Simulation summary

At the r2SCAN level, Fe₂MoSi [No. 123] shows an average Bader volume of Fe of 11.2 Å^3, an average Bader volume of Mo of 14.5 Å^3 and an average Bader volume of Si of 12.9 Å^3.

According to r2SCAN, IrCu₂ [No. 12] has an average Bader volume of Ir of 15.7 Å^3 and an average Bader volume of Cu of 11.0 Å^3.

At the r2SCAN level, Ti₂NiSb [No. 11] shows an average Bader volume of Ti of 11.3 Å^3, an average Bader volume of Ni of 18.4 Å^3 and an average Bader volume of Sb of 26.9 Å^3.

At the r2SCAN level, ScCo2Ni4 [I4/mmm] shows an average Bader volume of Sc of 10.0 Å^3, an average Bader volume of Co of 11.4 Å^3 and an average Bader volume of Ni of 12.9 Å^3.

According to r²SCAN+rVV10, rubidium thiocyanate [No. 62] has an average Bader volume of Rb of 28.4 Å^3, an average Bader volume of C of 12.7 Å^3, an average Bader volume of N of 23.1 Å^3 and an average Bader volume of S of 36.0 Å^3.

At the r²SCAN+U level, NaFe₂O₃ [No. 11] shows an average Bader volume of Na of 7.6 Å^3, an average Bader volume of Fe of 8.6 Å^3 and an average Bader volume of O of 12.8 Å^3.

At the r²SCAN+rVV10 level, K₂HgBr₂Cl₂ [No. 55] shows an average Bader volume of K of 20.7 Å^3, an average Bader volume of Hg of 21.1 Å^3, an average Bader volume of Br of 38.6 Å^3 and an average Bader volume of Cl of 32.1 Å^3.

According to r2SCAN, TiWB [No. 69] has an average Bader volume of Ti of 9.4 Å^3, an average Bader volume of W of 16.5 Å^3 and an average Bader volume of B of 10.7 Å^3.